Compound  Symmetry  Case  Theory  Remark  Result
WMoCr  P3m1  -  r2SCAN meta-GGA  -  ε2 at 0.5 eV excluding the intraband (Drude) term 32; ε2 at 0.75 eV excluding the intraband (Drude) term 35; ε2 at 1 eV excluding the intraband (Drude) term 44; ε2 at 1.25 eV excluding the intraband (Drude) term 56; ε2 at 1.5 eV excluding the intraband (Drude) term 37; ε2 at 2 eV excluding the intraband (Drude) term 31
orthorhombic ZrTi2Ru  Immm  -  r2SCAN meta-GGA  -  zirconium 4d occupation number per atom 3.1; occupied Zr 4d band center relative to the Fermi level -2.11 eV; titanium 3d occupation number per atom 2.9; occupied Ti 3d band center relative to the Fermi level -1.49 eV; ruthenium 4d occupation number per atom 7.4; occupied Ru 4d band center relative to the Fermi level -2.82 eV
tetragonal TlGaTe2  I4/mcm  -  strained cells' levels (r²SCAN, without spin-orbit coupling)  -  deformation potential constant E1 for electrons 3.1 eV
cubic perovskite BaNbO3  -  (100) facet  r²SCAN+rVV10  -  surface energy 1.5 J m-2
monoclinic Mg7Cu2Ga2  C2/m  -  r2SCAN meta-GGA  -  ΔEf -0.1 eV/atom
rhombohedral TlInAl2Cl8  R-3  -  r²SCAN shifted to the HSE06 gap with spin–orbit coupling  -  photon energy hν at the 1 per micron onset of direct absorption 4.72 eV; calculated energy difference ΔE (absorption onset minus band gap) 0.01 eV; photon energy hν at the 10 per micron onset of direct absorption 5.30 eV; absorption coefficient at 589 nm from direct transitions 0.00 per μm; theoretical maximum power conversion efficiency of a 0.5 μm thick solar cell from direct absorption 0.0 %
Na3YCr2S6  C2/m  -  r2SCAN meta-GGA  -  VB1–VB2 splitting in the spin channel of the VBM 0.00 eV
trigonal ordered RbYTe1.5Se0.5  P3m1  -  r²SCAN+rVV10 shifted to the HSE06 gap  -  ordinary index no at 589 nm (E ⊥ c) 2.74; nc(589 nm) 2.52
monoclinic TiTa2Nb4  C2/m  at the lattice parameters of TiTa2W4  r2SCAN meta-GGA  -  nearest-neighbor distance averaged over all atoms 2.752 Å; mean bond length between the Nb site and its 14 nearest neighbours 2.964 Å
α-quartz SiO2  -  defect pair of a Mg atom occupying a Si lattice site and a C atom occupying a Si lattice site  HSE06 hybrid DFT  C_Si–Mg_Si can rearrange into a lower defect; some electrons of C_Si(-2) may be the host's own; the host may rearrange around C_Si(-2)  Eb (positive means attraction) for n-type limit, EF = Ec 0.56 eV
monoclinic SrAl4O7  C2/c  O-site vacancy, crystallographic site 4e, x/a = 0, y/b = 0.47, z/c = 0.25  DD-RSH-CAM  further charges may be stable  E(+2/0) - E_VBM 4.97 eV; E_CBM - E(+2/0) 3.08 eV
tetragonal Ba2SnO4(001)/cubic MgSe2(100) heterojunction  -  -  r²SCAN+rVV10 with HSE06 band edges  -  valence band discontinuity ΔEv (positive if higher in Ba2SnO4) 0.367 eV; conduction band discontinuity ΔEc (positive if higher in Ba2SnO4) 2.12 eV
hexagonal K5Cd3F12  P-62m  -  r2SCAN meta-GGA  -  net spin moment 0.1 μB/atom
hexagonal Y3Ni2Ag3  P-62m  -  OFR2  -  DOS within ~0.2 eV of EF 0.712 states/eV per atom
orthorhombic Sr2Fe3O3S2  Pbam  -  HSE06 hybrid DFT  -  clamped-ion dielectric permittivity ε(∞) 5.36; n 2.31; Δn 0.035; below-gap reflectance 0.157; αe 21.0 Å³ per formula unit
CdIn2Br4  Pbam  -  r²SCAN+rVV10  -  me*[001] 0.25 m_e; electron effective mass me* along the a direction 0.96 m_e; electron effective mass along [010] 4.2 m_e
triclinic C24H22O12P4Rb2  P-1  -  r²SCAN+rVV10  -  convex hull distance ΔE_hull 110 meV/atom; cohesive energy 5.16 eV/atom; density 2.03 g/cm³
orthorhombic RaAlSi4O3N5  Cmc21  -  r2SCAN meta-GGA  -  aluminum 3p occupation number per atom 0.8; band center ε_3p − E_VBM of occupied Al states -4.39 eV; silicon 3p occupation number per atom 1.1; band center ε_3p − E_VBM of occupied Si states -5.46 eV; oxygen 2p occupation number per atom 5.2; band center ε_2p − E_VBM of occupied O states -4.20 eV
cubic Pd13Te3(110) on top of cubic IrSb3(110)  -  -  r²SCAN+rVV10  -  smallest cross-interface atomic separation 2.56 Å
trigonal CaCrTeO6  P-31c  -  r2SCAN meta-GGA  -  mh* (ab plane) 8.0 m_e
tetragonal AcCuSb2  P4/nmm  -  r²SCAN+rVV10  -  Fermi-level density of states 0.29 per eV per atom
monoclinic Eu2Co(BO3)2  C2/m  -  r²SCAN+U  -  net spin moment 1.0 μB/atom
CaPdSn  Pnma  (100) surface, ending in Ca over Sn  r2SCAN meta-GGA  -  surface energy 1.0 J m-2
Pt6Ga8Al  R-3  -  r2SCAN meta-GGA  -  aluminum 3p occupation number per atom 2.0; occupied Al 3p band center relative to the Fermi level -4.89 eV
rhombohedral Mn3FeTe6  R3  -  r2SCAN meta-GGA  -  Fe local moment -3.49 Bohr magnetons
chalcopyrite-type ZnSiP2  -  Al atom occupying a Si lattice site, under the most favorable growth conditions for the defect  r²SCAN with HSE06 band edges  -  defect formation energy at mid-gap 0.13 eV
cubic CsSnBO3  P213  -  r2SCAN meta-GGA  -  convex hull distance ΔE_hull 0.0 meV/atom; cohesive energy 5.20 eV/atom; density 4.06 g/cm³; SOC-corrected formation energy -2.088 eV/atom
cubic DyAgCu4  F-43m  -  DFT (PBEsol)  -  max. atomic spin moment ms 4.769 Bohr magnetons
UPt3  P63/mmc  -  r2SCAN meta-GGA  -  mean net atomic charge of U from Bader analysis 1.80 e; mean net atomic charge of Pt from Bader analysis -0.60 e
tetragonal Rb2LiCaF6  P4/mmm  -  r2SCAN meta-GGA  -  ΔEf -3.0 eV/atom
C4H8Li2N8O10  P-1  -  r²SCAN+rVV10  -  electric field gradient Vzz at Li 0.11 ×10²¹ V/m²; asymmetry parameter η of the Li EFG tensor 0.91; magnitude of CQ(Li) 0.106 MHz; highest NQR transition frequency for Li 0.060 MHz
cubic Zr3TaC  Pm-3m  -  AM05  -  average volume per atom 18 Å^3/atom